| compound | space group | case | functional | result |
|---|---|---|---|---|
| Sc2ZnSnN4 | Pm | neutral Sn vacancy, 32-atom cell | mBEEF | maximum atom-resolved spin moment 0.564 Bohr magnetons |
| Cs2US2Br4 | C2/m | - | r2SCAN+rVV10 | mean atomic volume 34.0 Å3/atom |